First-principles data

Q: What does PBEsol+DMFT give for CoTi3Zn2 (P4/mmm)?
A: The Sommerfeld coefficient is 11.718 mJ/(mol K²).

Task: estimate the PBEsol+DMFT result for the (110) surface plane of Co4Pt (I4/m) (film 12.0 angstroms in thickness).
Answer: Sommerfeld coefficient 102.90 mJ/(mol K²)

Q: What does r²SCAN give for Ir2Ni15Sc2 (R-3m)?
A: The energy above the convex hull is 80 meV atom⁻¹, the cohesive energy (E_coh) is 5.00 eV/atom, the total density of states (TDOS) at EF is 0.98 per eV per atom, the band value of the electronic specific heat coefficient is 43.7 mJ/(mol K²), the theoretical density is 9.71 g/cm^3 and the E_form (SOC) is -0.158 eV/atom.

Task: estimate the PBEsol+DMFT result for ZrCo2P2 (P-3m1).
Answer: Sommerfeld coefficient 13.770 mJ/(mol K²)

Q: What does r²SCAN give for H6Li4Os (R-3c)?
A: The molar heat capacity at constant volume at 50 K is 21 J/(mol K), the molar heat capacity at constant volume at 100 K is 54 J/(mol K), the molar heat capacity at constant volume at 200 K is 110 J/(mol K), the molar heat capacity at constant volume at 298 K is 148 J/(mol K), the molar heat capacity at constant volume at 600 K is 211 J/(mol K) and the molar heat capacity at constant volume at 1000 K is 243 J/(mol K).

Task: estimate the r²SCAN result for ErSbZr (I4/mmm).
Answer: energy above the convex hull 0.0 meV atom⁻¹, total density of states (TDOS) at EF 0.94 per eV per atom, band value of the electronic specific heat coefficient 6.66 mJ/(mol K²), theoretical density 8.47 g/cm^3, total magnetic moment without the 4f contribution 0.21 μB per formula unit and E_form (SOC) -0.906 eV/atom

Task: estimate the r²SCAN+U result for Cu3O12V4Y (C2/m).
Answer: S_vib(50 K) 14 J/(mol K), S_vib(100 K) 74 J/(mol K), S_vib(200 K) 226 J/(mol K), S_vib(298 K) 366 J/(mol K), S_vib(600 K) 670 J/(mol K) and S_vib(1000 K) 916 J/(mol K)

Q: What does r²SCAN give for CuIn2La6 (P-62m)?
A: The energy above the convex hull is 38 meV atom⁻¹, the cohesive energy (E_coh) is 3.92 eV/atom, the total density of states (TDOS) at EF is 0.91 per eV per atom, the band value of the electronic specific heat coefficient is 19.26 mJ/(mol K²) and the theoretical density is 6.49 g/cm^3.